Within r²SCAN, MgPtAl5 in P4/mmm is found to have an a-axis length of 4.222 Å and a c of 6.771 Å.
orthorhombic Pd-Pt-Zn compound Pd5Pt6Zn in Immm, orthorhombic was studied in r²SCAN, where its ρλ product along the least favorable axis equals 9.09 ×10⁻¹⁶ Ω m².
Within r²SCAN, SiBPN4 in R3 is found to have a hydrostatic pressure coefficient of the energy gap of 13.0 meV/GPa, a theoretical volume deformation potential of the band gap a_V of -2.87 eV, a theoretical rate of change of the minimum vertical gap with the natural logarithm of volume of -2.76 eV and an inverse volume compressibility of 222 GPa.
Within r2SCAN+U, trigonal TiGeMoO6 in P-31c, trigonal is found to have a one-dimensional r.m.s. amplitude of vibration of titanium atoms at 0 K of 0.041 Å, a one-dimensional r.m.s. amplitude of vibration of germanium atoms at 0 K of 0.034 Å, a one-dimensional r.m.s. amplitude of vibration of molybdenum atoms at 0 K of 0.031 Å and a one-dimensional r.m.s. amplitude of vibration of oxygen atoms at 0 K of 0.052 Å.